First-principles data

F-43m ZnTe(110)/P-4m2 InGaAs2(100) [zincblende (110)] stack | r2SCAN+rVV10 with HSE06 band edges (remark: not checked against measurements) | valence-band offset (ZnTe minus InGaAs2): -0.26 eV | conduction-band offset (ZnTe minus InGaAs2): 1.21 eV
Fm-3m CrN(100)/F-43m GaAs(110) stack | r2SCAN+rVV10 with HSE06 band edges | valence-band offset (CrN minus GaAs): -0.36 eV | conduction-band offset (CrN minus GaAs): -0.05 eV
Pm-3m SrTiO3(110)/I-42d ZnGeAs2(110) stack | r2SCAN+rVV10 with HSE06 band edges | valence-band offset (SrTiO3 minus ZnGeAs2): -3.32 eV | conduction-band offset (SrTiO3 minus ZnGeAs2): -1.00 eV
I-42d AgAlTe2(101)/I-42d ZnSnSb2(101) stack, lattice match 2 | r2SCAN+rVV10 with HSE06 band edges (remark: this method missed its lab check) | valence-band offset (AgAlTe2 minus ZnSnSb2): -0.63 eV | conduction-band offset (AgAlTe2 minus ZnSnSb2): 0.97 eV
Pbca HfO2(010) on P-4m2 Si3Ge(112) [diamond structure (110)] | r2SCAN+rVV10 with HSE06 band edges | valence-band offset (HfO2 minus Si3Ge): -4.70 eV | conduction-band offset (HfO2 minus Si3Ge): 0.480 eV
P-3m1 HfS2(0001)/Fm-3m SrF2(111) stack | r2SCAN+rVV10 with HSE06 band edges | valence-band offset (HfS2 minus SrF2): 2.82 eV | conduction-band offset (HfS2 minus SrF2): -4.40 eV
P4/nmm BaHBr(001)/F-43m BP(100) stack | r2SCAN+rVV10 with HSE06 band edges | valence-band offset (BaHBr minus BP): -0.0113 eV | conduction-band offset (BaHBr minus BP): 2.12 eV
R-3m GeSb2Te4(0001)/Pca2_1 HfO2(100) stack | r2SCAN+rVV10 with HSE06 band edges | valence-band offset (GeSb2Te4 minus HfO2): 3.83 eV | conduction-band offset (GeSb2Te4 minus HfO2): -1.98 eV